Simulation summary

| Formula | Space group | System | Theory | Remark | Result |
|---|---|---|---|---|---|
| Hf2NbZn | P4/mmm | - | r2SCAN meta-GGA | - | unscreened plasma energy of free electrons 4.30 eV; least unscreened plasma energy over polarisations 3.96 eV; lowest plasmon 6.89 eV; plasmonic quality −ε1/ε2 at 633 nm 0.06; sunlight absorbed by an opaque piece 39 %; daylight through a 10 nm film 21 % |
| GdMgPd | P-62m | - | r2SCAN meta-GGA | - | bulk modulus 73 GPa |
| CuFeCrSe4 | P4122 | - | r2SCAN meta-GGA | - | log moment slope with log volume 1.22; hydrostatic bulk modulus 75.6 GPa |
| HfPd9Zn2 | P4/mmm | - | r2SCAN meta-GGA | - | reflectance (450 nm) 65 %; reflectance (550 nm) 63 %; reflectance (633 nm) 52 %; reflectance (650 nm) 51 % |
| wurtz-stannite AgCd2GaSe4 | - | - | r2SCAN and r2SCAN+rVV10 | - | largest Pockels coefficient 4.03 pm/V; largest n3r 73.6 pm/V; largest n3r over the permittivity along the field 7.28 pm/V |
| BiGaSe3 | P21/m | - | r2SCAN + SOC | - | valence spin splitting 0.00 meV; valence spin splitting coefficient α 0.00 eV Å; conduction spin splitting 0.00 meV; conduction spin splitting coefficient α 0.00 eV Å |
| MgAl2Se4 | R-3m | - | DD-r2SCANH with spin-orbit coupling | - | computed band gap 2.62 eV |
| FeU2S5 | C2/c | - | r2SCAN meta-GGA | - | energy above hull 0.0 meV/atom; cohesive energy 5.30 eV/atom; density 7.03 g/cm³; formation energy with spin-orbit coupling -1.504 eV/atom |
| Na2PbNpCl8 | P2/m | - | r2SCAN+U | - | site moments (Np) 2.88 μB |
| CaV2B6 | Immm | - | r2SCAN meta-GGA | metallic, and in good metals electrons carry most of the heat | bulk over shear modulus 1.20; longitudinal sound speed 10.5 km/s; transverse sound speed 6.63 km/s; mean sound speed 7.30 km/s; Debye temperature 1020 K; minimum lattice thermal conductivity 2.9 W/(m K) |
| Ba(PF6)F | P-1 | substitutional Ho on the Ba site, defect formation energy minimized over growth conditions | r2SCAN with HSE06 band edges | - | formation energy with Fermi level in mid gap 1.29 eV |
| NiCuZnGa | F-43m | - | r2SCAN meta-GGA | - | shear modulus 45.1 GPa; Young's modulus 123 GPa; Poisson ratio 0.37; density 8.76 g/cm³; hydrostatic bulk modulus 155 GPa; universal anisotropy index 7.8 |
| CsKBrI | R3m | +2% uniaxial deformation along [0001], cell otherwise fixed | r2SCAN meta-GGA | - | lowest optical phonon at the zone centre (negative if imaginary) 50.86 cm⁻¹; mean electronic relative permittivity 2.569; long-wavelength refractive index (mean over directions) 1.603; birefringence (extraordinary less ordinary index) 0.008 |
| Ti5S4Se6 | Cm | Cm-type order, 50% pairs of dissimilar atoms | rSCAN | - | density of states within about 0.4 eV of the Fermi level 0.265 states/eV per atom |
| NdPdTl | P-62m | - | r2SCAN meta-GGA | - | states at the Fermi level per eV per atom of its element (Nd 5d) 0.96; states at the Fermi level per eV per atom of its element (Pd 4d) 0.21; states at the Fermi level per eV per atom of its element (Tl 6s) 0.038; states at the Fermi level per eV per atom of its element (Tl 6p) 0.85 |
| Ag4In2Ga5 | Immm | - | r2SCAN meta-GGA | - | unscreened plasma energy of free electrons 5.69 eV; least unscreened plasma energy over polarisations 5.33 eV; lowest plasmon 11.70 eV; plasmonic quality −ε1/ε2 at 633 nm 1.2; sunlight absorbed by an opaque piece 19 %; daylight through a 10 nm film 14 % |